First-principles data

orthorhombic SrSnO3 [Pnma], holes by HSE06 with spin–orbit coupling -> S (600 K, doping 1e+18 cm⁻³) 771 μV K⁻¹, S (600 K, doping 1e+19 cm⁻³) 572 μV K⁻¹, S (600 K, doping 1e+20 cm⁻³) 375 μV K⁻¹, S (600 K, doping 1e+21 cm⁻³) 187 μV K⁻¹
YbInBr₃ [Cmcm] by HSE06 -> computed min. direct gap 2.36 eV, computed band gap including spin-orbit coupling 1.72 eV, computed SOC-corrected minimum direct gap 1.72 eV
SrVO₃ [P4/mbm] by G0W0 from HSE06 -> spin-conserving E_g^dir (G0W0/HSE06) 1.53 eV, splitting between majority- and minority-spin conduction band edges in HSE06-based G0W0 0.00 eV, HSE06+G0W0 band gap 1.53 eV, valence band edge spin splitting (HSE06+G0W0) 0.00 eV
SiO₂(100) [P4₁2₁2] grown on cubic BaSnO₃(110) by r2SCAN+rVV10 -> shortest nearest-neighbour distance across the interface 1.62 Å, interface dipole Δ 1.77 eV
scandium orthoaluminate perovskite, point defect N_O, on the 8d position, fractional coordinates 0.19, 0.56, 0.69 by r2SCAN with HSE06 band edges (remark: further charges may be stable) -> emission bandwidth at 300 K for electron capture by a center of charge 0 0.74 eV
Ti₂Cu₃ [C2/m], at the lattice parameters of Ti₂Pd₃ by HSE06 (remark: doubtful: it relaxed to a cell whose proportions differ from the given one's by over 8%) -> near-Fermi-level density of states (DOS, window half-width ≈ 0.2 eV) 0.600 states/eV per atom
Mg3SeS2 [Cc] by HSE06 -> computed band gap 4.14 eV
Nb₅Pt [Cmmm] by r2SCAN -> interband contribution to ε_2 at 0.5 eV 154, interband contribution to ε_2 at 0.75 eV 85, interband contribution to ε_2 at 1 eV 66, interband contribution to ε_2 at 1.25 eV 54, interband contribution to ε_2 at 1.5 eV 46, interband contribution to ε_2 at 2 eV 32
AgPdTe₂ [Pmma] by r2SCAN -> ε_1 at 633 nm -10, Im(ε) at 633 nm 12
Sc₆MnAl₂ [P-62m] by r2SCAN -> reflectance at a wavelength of 450 nm 46 %, reflectance at a wavelength of 550 nm 45 %, reflectance at a wavelength of 633 nm 48 %, reflectance at a wavelength of 650 nm 49 %
SeS (selenium monosulfide) [P1], (001) in-plane biaxial strain of +3%, no out-of-plane cell relaxation by HSE06+D3 (remark: doubtful) -> direction-averaged hole mass m_h (harmonic mean) 0.923 m₀
wurtzite zinc telluride [P6₃mc], point defect V_Te⁰, Te-rich limit by r2SCAN+rVV10 -> defect formation energy without geometry optimisation 4.42 eV, total magnetic moment change ΔM 0.0 Bohr magnetons